[r2SCAN+rVV10] KSr2Cd2Sb3 (space group Pnma): electron DOS mass mde = 0.36 m0, effective DOS Nc (T = 300 K) = 5.5e+18 per cm³, gap to the next-higher conduction band = 0.37 eV, hole mass = 0.47 m0, hole DOS effective mass = 0.58 m0, 300 K effective density of valence-band states NV = 1.1e+19 per cm³
[r2SCAN+rVV10] orthorhombic rubidium lanthanum cadmium selenide RbLaCdSe3 (space group Cmcm, no. 63): electron DOS mass mde = 0.29 m0, effective DOS Nc (T = 300 K) = 3.9e+18 per cm³, gap to the next-higher conduction band = 0.54 eV, hole mass = 2.0 m0, hole DOS effective mass = 3.6 m0, 300 K effective density of valence-band states NV = 1.7e+20 per cm³
[r2SCAN meta-GGA] triclinic silver palladium iridium fluoride Ag2PdIrF8 (space group P-1, no. 2): electron DOS mass mde = 26 m0, effective DOS Nc (T = 300 K) = 3.3e+21 per cm³, E(next same-spin CB) − E(lowest CB) = 0.77 eV, hole mass = 3.8 m0, hole DOS effective mass = 10 m0, 300 K effective density of valence-band states NV = 8e+20 per cm³
[r2SCAN+rVV10] Ba5Te4Se (space group Immm): electron DOS mass mde = 0.96 m0, effective DOS Nc (T = 300 K) = 2.4e+19 per cm³, gap to the next-higher conduction band = 0.06 eV, hole mass = 0.71 m0, hole DOS effective mass = 1.1 m0, 300 K effective density of valence-band states NV = 2.9e+19 per cm³
[r2SCAN meta-GGA] monoclinic barium actinium technetium nitride BaAcTcN4 (space group P2_1/m, no. 11): electron DOS mass mde = 1.6 m0, effective DOS Nc (T = 300 K) = 4.9e+19 per cm³, gap to the next-higher conduction band = 0.62 eV, hole mass = 4.2 m0, hole DOS effective mass = 12 m0, 300 K effective density of valence-band states NV = 1e+21 per cm³
[r2SCAN meta-GGA] monoclinic potassium silver fluoride KAg4F7 (space group Cm, no. 8): electron DOS mass mde = 11 m0, effective DOS Nc (T = 300 K) = 9.7e+20 per cm³, E(next same-spin CB) − E(lowest CB) = 0.00 eV, hole mass = 7.2 m0, hole DOS effective mass = 5.7 m0, 300 K effective density of valence-band states NV = 3.5e+20 per cm³
[r2SCAN+rVV10] triclinic C14H18F6N2O2 (space group P-1, no. 2): electron DOS mass mde = 11 m0, effective DOS Nc (T = 300 K) = 9.6e+20 per cm³, gap to the next-higher conduction band = 0.35 eV, hole mass = 9.1 m0, hole DOS effective mass = 7.6 m0, 300 K effective density of valence-band states NV = 5.3e+20 per cm³
[r2SCAN meta-GGA] tetragonal FeCuCa2O3Se (space group P4/nmm, no. 129): electron DOS mass mde = 13 m0, effective DOS Nc (T = 300 K) = 1.2e+21 per cm³, E(next same-spin CB) − E(lowest CB) = 0.00 eV, hole mass = 1.1 m0, hole DOS effective mass = 3.8 m0, 300 K effective density of valence-band states NV = 1.8e+20 per cm³
[r2SCAN+rVV10] orthorhombic rubidium silver bismuth antimonide Rb4Ag2BiSb (space group Amm2, no. 38): electron DOS mass mde = 0.29 m0, effective DOS Nc (T = 300 K) = 3.9e+18 per cm³, gap to the next-higher conduction band = 0.05 eV, hole mass = 3.0 m0, hole DOS effective mass = 7.9 m0, 300 K effective density of valence-band states NV = 5.5e+20 per cm³
[r2SCAN+rVV10] monoclinic cesium rubidium mercury chloride CsRbHgCl4 (space group P2_1/m, no. 11): electron DOS mass mde = 0.60 m0, effective DOS Nc (T = 300 K) = 1.2e+19 per cm³, gap to the next-higher conduction band = 0.48 eV, hole mass = 1.3 m0, hole DOS effective mass = 3.0 m0, 300 K effective density of valence-band states NV = 1.3e+20 per cm³
[r2SCAN meta-GGA] Sr7Zr(BO3)6 (space group R-3): electron DOS mass mde = 1.8 m0, effective DOS Nc (T = 300 K) = 6e+19 per cm³, gap to the next-higher conduction band = 0.15 eV, hole mass = 8.8 m0, hole DOS effective mass = 16 m0, 300 K effective density of valence-band states NV = 1.6e+21 per cm³
[r2SCAN meta-GGA] trigonal Ba2BO3Br (space group P-3m1, no. 164): electron DOS mass mde = 0.53 m0, effective DOS Nc (T = 300 K) = 9.8e+18 per cm³, gap to the next-higher conduction band = 0.93 eV, hole mass = 1.9 m0, hole DOS effective mass = 2.8 m0, 300 K effective density of valence-band states NV = 1.2e+20 per cm³